{"formula": "Sr7CaRh2O12", "sg": "R32", "xc": "DFT (r2SCAN)", "effective density of valence states at 300 K [per cm³]": 1.8e+20, "distance to the next valence band of its spin [eV]": 0.03, "distance to the valence top of the other spin [eV]": 0.17}
{"formula": "triclinic Ca16FeSi7O32", "sg": "P1", "xc": "r2SCAN0", "theoretical band gap [eV]": 3.43}
{"formula": "monoclinic FePSe", "sg": "P2_1/c", "case": "-1.5% uniaxial deformation along [001]", "xc": "PBEsol+DMFT", "largest lasting moment of a d shell in the paramagnet [μB]": 0.015, "largest instantaneous moment of a d shell [μB]": 1.588}
{"formula": "orthorhombic InAl4SbAs4", "sg": "Imm2", "xc": "sX-LDA", "theoretical smallest direct gap [eV]": 1.248}
{"formula": "monoclinic C13H17NO4S", "sg": "P2_1", "xc": "r2SCAN+rVV10", "electron mass (at 6° from a) [m_e]": 17, "electron mass (along b) [m_e]": 20}
{"formula": "orthorhombic thallium tetrachloroaluminate (TlAlCl4)", "sg": "Pnma", "xc": "r2SCAN+rVV10", "electron density of states mass [m_e]": 2.6, "effective density of conduction states at 300 K [per cm³]": 1.1e+20, "distance to the next conduction band [eV]": 0.00, "hole mass [m_e]": 2.5, "hole density of states mass [m_e]": 4.4, "effective density of valence states at 300 K [per cm³]": 2.3e+20}
{"formula": "tetragonal Ti9Si7", "sg": "I-42m", "xc": "DFT-PBEsol", "theoretical band gap [eV]": 0.00}
{"formula": "tetragonal Nb5GaSi2", "sg": "I4/mcm", "xc": "DFT (r2SCAN)", "interband ε2 (3 eV)": 18, "interband ε2 (5 eV)": 11}
{"formula": "monoclinic AcAg2F6", "sg": "C2/m", "xc": "hybrid DFT (HSE06)", "theoretical gap of one spin [eV]": 4.74}
{"formula": "cubic La3MgO", "sg": "Pm-3m", "xc": "r2SCAN+rVV10", "field gradient Vzz (La) [×10²¹ V/m²]": -13.3, "field gradient's asymmetry (La)": 0.00, "quadrupole coupling size (La) [MHz]": 66.1, "highest NQR line (La) [MHz]": 14.2, "field gradient Vzz (Mg) [×10²¹ V/m²]": 0.00, "field gradient Vzz (O) [×10²¹ V/m²]": 0.00}
{"formula": "Ag2InGeSe4", "sg": "Pmn21", "xc": "r2SCAN+rVV10", "mean Bader charge (Ag) [e]": 0.33, "mean Bader charge (In) [e]": 1.05, "mean Bader charge (Ge) [e]": 0.88, "mean Bader charge (Se) [e]": -0.65}
{"formula": "Zr4Fe2In5", "sg": "P2/m", "xc": "DFT (r2SCAN)", "magnetisation [T]": 0.094, "spin polarisation at Fermi level [%]": 17}
{"formula": "monoclinic Ge2Si3C3", "sg": "Pm", "xc": "HISS", "density of states within about 0.4 eV of the Fermi level [states/eV per atom]": 0.154}
{"formula": "Mg2NiPt", "sg": "Fm-3m", "xc": "DFT (r2SCAN)", "theoretical band gap [eV]": 0.00}
{"formula": "tetragonal LiGa3I4", "sg": "I4/mmm", "xc": "r2SCAN+rVV10 shifted to the HSE06 gap", "theoretical onset above band gap [eV]": 0.22, "onset of direct absorption at 10 per μm [eV]": 2.61, "direct absorption at 589 nm [per μm]": 1.9, "efficiency of an ideal solar cell 0.5 μm thick by direct absorption [%]": 22.9}
{"formula": "Nb6W5Mn", "sg": "Immm", "xc": "DFT (r2SCAN)", "sizes of spin moments (with spin-orbit coupling, Mn) [μB]": 3.08}